## LiNO3 in R-3c, (10-14) surface, ending in O over LiNO, from the bulk band edges
HSE06 results
conduction band minimum below the vacuum level: 3.47 eV

## cubic Ti3GaH in Pm-3m
r2SCAN results
Ti 3d PDOS per atom integrated over occupied states: 3.0
titanium 3d band centre (filled states only, Fermi level at zero): -1.54 eV
Ga 4s PDOS per atom integrated over occupied states: 1.2
gallium 4s band centre (filled states only, Fermi level at zero): -7.02 eV
Ga 4p PDOS per atom integrated over occupied states: 2.8
gallium 4p band centre (filled states only, Fermi level at zero): -2.62 eV

## rhombohedral Sc4PdInGa2 in R-3m
r2SCAN results
E_f: -0.66 eV atom⁻¹

## Cs2Re2S5 in R-3c
r²SCAN+rVV10 results
hole effective mass along [001]: 26 m_e

## tetragonal LaIrIn2Te in P4/mmm
r²SCAN+rVV10 results
L*: 70
color coordinate a*: -1
CIELAB b*: -2
CIELAB chroma: 2

## tetragonal Ti4CuAu3 in P4mm
r2SCAN results
Cu-site V_zz: -2.87 ×10²¹ V/m²
EFG asymmetry (Cu): 0.00
unsigned quadrupole coupling constant (QCC) of Cu: 15.2 MHz
maximum copper nuclear quadrupole resonance (NQR) frequency: 7.62 MHz

## tetragonal NpRh2Ge2 in I4/mmm
AM05 results
net magnetic moment μ: 0.82 μ_B/atom

## monoclinic VFe3Co in P21/m
r2SCAN results
saturation magnetization: 1.58 T
degree of spin polarisation at the Fermi energy: -3 %

## monoclinic YAg3F7 in Cm
r2SCAN results
remark: has imaginary modes; may be too low, without LO-TO splitting
phonon cutoff frequency: 454 cm⁻¹

## Pm-3m TmTl (110)/F-43m CdS (110)
r²SCAN+rVV10 results
remark: this method failed a lab check: work of separation
work of separation (WoS): 1.47 J/m²

## tetragonal CaLaYAg in P4mm
r2SCAN results
remark: doubtful
average Fermi velocity: 2.445 10⁵ m/s

## orthorhombic Ca3Pd2Ge2 in Pbcm
r2SCAN results
average Bader volume per Ca atom: 14.7 Å^3
average Bader volume per Pd atom: 25.8 Å^3
average Bader volume per Ge atom: 29.5 Å^3

## tetragonal sodium octafluoroprotactinate(V) in I4/mmm
r2SCAN results
K_0: 49 GPa

## monoclinic Cs2Li2P2S6 in C2/m
r²SCAN+rVV10 results
electron effective mass: 0.75 m_e

## CuMg9O10 in C2/m
r2SCAN results
Neel temperature: 8.0 K
mean-field transition temperature T_MF: 20 K
magnon bandwidth: 17 meV
speed of the fastest magnons: 3.0 km/s

## triclinic La2Y3Co in P-1
r2SCAN results
average Bader volume per La atom: 36.7 Å^3
average Bader volume per Y atom: 26.1 Å^3
average Bader volume per Co atom: 32.9 Å^3